{"formula": "Ag2InGaSeTe3", "sg": "P1", "case": "P1 order with 50% unlike pairs", "xc": "MACE-MPA-0 (machine-learned potential)", "ΔE relative to the P1 ordered structure (67% unlike pairs) [meV atom⁻¹]": 35.26}